PBE gives tetragonal LaNaTi2O6 (#123) a cell volume V of 119.2 Å³, a number of atoms in the cell of 10 and a volume per atom of 11.92 Å³.
r²SCAN0 gives monoclinic KAlSi3O8 (#8) a cell volume V of 715.0 Å³ and a number of formula units Z of 4.
PBE predicts that rock-salt TiN (Fm-3m) has a cell volume V of 76.62 Å³, a number of formula units Z of 4 and a volume per atom of 9.578 Å³.
PET-OMat-S+D3(BJ) (machine-learned potential) gives monoclinic TaReS4 (#6) a cell volume V (6 atoms) of 106.9 Å³.
PBEsol predicts that cubic PtCu2Al (#216) has a cell volume V of 207.2 Å³ and a number of atoms in the cell of 16.
EAM (force field) predicts that TiFeCo2 (Fm-3m) has a cell volume V of 200.8 Å³ and a number of formula units Z of 4.
PBEsol predicts that NbZn2 (P6/mmm) has a cell volume V of 44.86 Å³, a number of formula units Z of 1 and a volume per atom of 14.95 Å³.
SCAN gives monoclinic PbGe5 (#4) a cell volume V (12 atoms) of 278.8 Å³.
MACE-MPA-0 (machine-learned potential) gives CeCuPO (R-3m) a cell volume V (hexagonal axes) of 393.1 Å³, a number of atoms in the cell of 24 and a volume per atom of 16.38 Å³.
SCAN predicts that orthorhombic NbPd2 (#71) has a cell volume V (6 atoms) of 93.25 Å³.
r²SCAN predicts that cubic PbTiS3 (#221) has a cell volume V (5 atoms) of 107.8 Å³.
EAM (force field) gives rhombohedral CoNiAl3 (#160) a cell volume V (hexagonal axes) of 197.1 Å³ and a number of formula units Z of 3.